Computed values

Nb3Ge [Pm-3m]; GGA-PBEsol; unit cell volume: 66.50 Å³; number of formula units Z: 1
Co2TiSi [Fm-3m]; PBE+D3; unit cell volume (16 atoms): 183.5 Å³; volume per atom: 11.47 Å³
monoclinic AgCl$_{4}$CsHg [P2$_{1}$/m]; r²SCAN+rVV10; cell volume (14 atoms): 408.9 Å³
Nd(OH)3·H2O [Pnma]; GGA-PBEsol; unit cell volume: 718.4 Å³; number of formula units Z: 8
trigonal Ge$_{9}$PbSn$_{2}$ [P3m1]; SevenNet-0 (machine-learned potential); unit cell volume: 330.5 Å³; number of atoms in the cell: 12
cubic AlBa$_{2}$BiO$_{6}$ [Fm-3m]; HSE; unit-cell volume: 530.6 Å³; number of formula units Z: 4; volume per atom: 13.26 Å³
La3LuCo4Si4 [I4mm]; HSE; unit cell volume (24 atoms): 469.0 Å³
trigonal Cd$_{2}$Rh$_{3}$Sb [P-3m1]; r²SCAN+D3(BJ)-ATM+SOC; volume of the unit cell: 97.41 Å³; number of atoms in the cell: 6
FePt2 [C2/m]; r²SCAN; volume of the conventional unit cell: 174.6 Å³; number of atoms in the cell: 12
orthorhombic Co$_{2}$PtSc [Pmmn]; r²SCAN; cell volume V (8 atoms): 118.2 Å³
rhombohedral GaIrSr$_{2}$ [R3m]; r²SCAN; unit-cell volume (hexagonal axes): 395.7 Å³; number of formula units Z: 3; volume per atom: 32.98 Å³
cubic H$_{6}$LiPt$_{2}$ [Fm-3m]; r²SCAN; cell volume V: 327.6 Å³; number of atoms in the cell: 36
B20 CoSi [P213]; PET-MAD-S 1.6 (machine-learned potential); cell volume V (Z = 4): 83.92 Å³; volume per atom: 10.49 Å³
VTa5Pt2 [P-4m2]; GGA-PBEsol; volume of the unit cell (Z = 1): 131.2 Å³; volume per atom: 16.41 Å³
monoclinic AlSe [C2/m]; CHGNet 0.3.0+D3(BJ) (machine-learned potential); unit-cell volume (Z = 4): 194.8 Å³
rhombohedral O$_{6}$WZn$_{3}$ [R3]; r²SCAN+rVV10; cell volume V (hexagonal axes, 30 atoms): 318.3 Å³
Mg3RuPd2In3 [P-62m]; HISS; unit cell volume: 166.4 Å³; number of formula units Z: 1; volume per atom: 18.49 Å³
monoclinic MgSb$_{2}$Te$_{4}$ [C2/m]; r²SCAN+rVV10; unit cell volume (Z = 2): 445.6 Å³
orthorhombic InSbTeZn [Pmn2$_{1}$]; r²SCAN+rVV10; volume of the conventional unit cell: 251.0 Å³; number of formula units Z: 2; volume per atom: 31.37 Å³
rutile GeO2 [P42/mnm]; LDA; cell volume V (6 atoms): 55.19 Å³; volume per atom: 9.199 Å³
tetragonal CdMoZr$_{2}$ [P4/mmm]; vdW-DF-C09; volume of the conventional unit cell: 78.53 Å³; number of atoms in the cell: 4; volume per atom: 19.63 Å³
trigonal B$_{2}$F$_{2}$O$_{3}$Pb [P-3]; r²SCAN+rVV10; unit cell volume: 177.4 Å³; number of formula units Z: 2; volume per atom: 11.09 Å³
orthorhombic Al$_{4}$AsGaP$_{4}$ [Imm2]; r²SCAN; volume of the unit cell (20 atoms): 418.9 Å³
ZnSiAs2 [P-42c]; r²SCAN+rVV10; unit cell volume (16 atoms): 339.7 Å³